Task: estimate the r²SCAN result for Pt5Ag (space group Cmmm).
Answer: enthalpy of formation 0.01 eV per atom

Q: What does r²SCAN give for Cu2Pd3Se8 (space group C2/m)?
A: The enthalpy of formation is -0.17 eV per atom.

Q: What does r²SCAN give for Sc3NbRu4 (space group I4/mmm)?
A: The enthalpy of formation is -0.62 eV per atom.

Task: estimate the r²SCAN result for Zr3Sn2C2 (space group R-3m).
Answer: enthalpy of formation -0.74 eV per atom

Q: What does r²SCAN give for Be2(BO3)F (space group R-3c)?
A: The enthalpy of formation is -3.01 eV per atom.

Task: estimate the r2SCAN+rVV10 result for CuAlSeS (space group Cc).
Answer: enthalpy of formation -0.85 eV per atom

Q: What does r²SCAN give for Y4CuIn (space group P2_1/m)?
A: The enthalpy of formation is -0.28 eV per atom.

Task: estimate the r²SCAN result for K3TmOs2O9 (space group P-3m1).
Answer: enthalpy of formation -1.95 eV per atom

Q: What does r2SCAN+rVV10 give for ordered Mg0.5Cd0.5Te (space group P3m1)?
A: The enthalpy of formation is -0.70 eV per atom.

Q: What does r²SCAN give for UB4 (space group P4/mbm)?
A: The enthalpy of formation is -0.56 eV per atom.
Measurements on it find a formation enthalpy of -245.6 kJ/mol (298 K).

Task: estimate the r²SCAN result for ZrInAl (space group I41/amd).
Answer: enthalpy of formation -0.47 eV per atom

Task: estimate the HSE06+D3 result for RuO3 (space group P21).
Answer: enthalpy of formation -0.51 eV per atom